Simulation summary

When InSr3P3 (Pnma, No. 62) is calculated with HSE06 + SOC, the undoped Seebeck coefficient (900 K) is -518 μV/K.
When Ba(O2)3 (C2/c) is calculated with r²SCAN, the bulk modulus is 25 GPa.
We ran r2SCAN+U on Ca2MnTiO6 (P21/c) (at 300 K) and found that its lattice thermal conductivity (a) is 6.9 W/(m K), its lattice thermal conductivity (b) is 6.8 W/(m K) and its lattice thermal conductivity (c) is 7.2 W/(m K).
We ran r²SCAN on AsP2O7 (P1, No. 1) (remark: signs depend on the cell's orientation) and found that its Pockels coefficient (r42) is 2.29 pm/V, its Pockels coefficient (r23) is 2.03 pm/V, its Pockels coefficient (r62) is 1.84 pm/V, its Pockels coefficient (r51) is -1.64 pm/V, its Pockels coefficient (r13) is 1.45 pm/V and its Pockels coefficient (r61) is 1.29 pm/V.
We ran r²SCAN on GdLi3Sb2 (P-3m1, No. 164) (at 600 K) and found that its frequency below which heat is carried in 100 nm grains (50%) is 52 cm-1 and its frequency below which heat is carried in 100 nm grains (90%) is 90 cm-1.
We ran LDA on GaTi2C MAX phase (+2.4% uniaxial strain along [0001], other dimensions held) and found that its density of states within about 0.2 eV of the Fermi level is 0.354 states/eV per atom.
We ran r²SCAN on Pb3Pt2Se2Te3 (R3m, No. 160) and found that its lowest optical phonon at the zone centre (negative if imaginary) is 28.86 cm⁻¹.
We ran r²SCAN on In2Ga (I4/mcm) and found that its mean Bader basin volume (In) is 25.5 Å³ and its mean Bader basin volume (Ga) is 20.4 Å³.
When AlIn2ScN4 (Cmmm, No. 65) (at 3 GPa) is calculated with r²SCAN, the lowest optical phonon at the zone centre (negative if imaginary) is 104.1 cm⁻¹.
When Co2NiCaO6 (Cmcm, No. 63) is calculated with Boltzmann equation in r2SCAN+rVV10, the share of the lattice thermal conductivity that is tunnelling between modes at 300 K by the Boltzmann equation in r2SCAN is 0.86 %, the ratio of the best direction's lattice thermal conductivity to the worst's at 300 K by the Boltzmann equation in r2SCAN is 5.52, the lattice thermal conductivity in its worst direction at 300 K by the Boltzmann equation in r2SCAN is 9.40 W/(m K), the mean width of the phonons, as a share of their frequency, at 300 K by the Boltzmann equation in r2SCAN is 0.44 % and the mean lattice thermal conductivity in r2SCAN with dispersion forces at 300 K is 36.1 W/(m K).
We ran HSE on germanium-site arsenic complexed with germanium-site silicon in rutile GeO2 (P42/mnm, No. 136) and found that its binding energy (positive if they attract) (As_Ge(+1) + Si_Ge(0) → As_Ge–Si_Ge(+1)) is 0.02 eV and its binding energy (positive if they attract) (As_Ge(-1) + Si_Ge(0) → As_Ge–Si_Ge(-1)) is 0.22 eV.
We ran r²SCAN on Sn3AuMg4 (P4/mmm, No. 123) and found that its width of hyperbolic range is 0.00 eV and its mean interband ε2 from 800 to 2500 nm is 31.
We ran r²SCAN on BaSrGa4 (P6/mmm) and found that its quadrupole coupling size (Sr) is 6.54 MHz, its highest NQR line (Sr) is 1.09 MHz, its field gradient Vzz (Ga) is 3.62 ×10²¹ V/m², its field gradient's asymmetry (Ga) is 0.00, its quadrupole coupling size (Ga) is 15.0 MHz and its highest NQR line (Ga) is 7.49 MHz.
When SrAg2GaSn (I4mm) is calculated with r²SCAN, the electrons per atom (filled shells, Sn 5s) is 1.5, the band centre from the Fermi level (filled shells, Sn 5s) is -7.44 eV, the electrons per atom (filled shells, Sn 5p) is 3.4 and the band centre from the Fermi level (filled shells, Sn 5p) is -2.33 eV.
We ran r2SCAN + SOC on p-type transport in MgSb2F12 (P-1, No. 2) (remark: The holes are so heavy that they may hop rather than move in bands, which the calculation assumes) and found that its Seebeck coefficient at 600 K (doping 1e+18 per cm³) is 890 μV/K, its Seebeck coefficient at 600 K (doping 1e+19 per cm³) is 692 μV/K, its Seebeck coefficient at 600 K (doping 1e+20 per cm³) is 493 μV/K and its Seebeck coefficient at 600 K (doping 1e+21 per cm³) is 296 μV/K.
We ran LAK on Ga2NaKSi2 (P4mm, No. 99) (remark: doubtful: it includes the strain energy of another functional's geometry) and found that its formation energy is 0.0 eV/atom.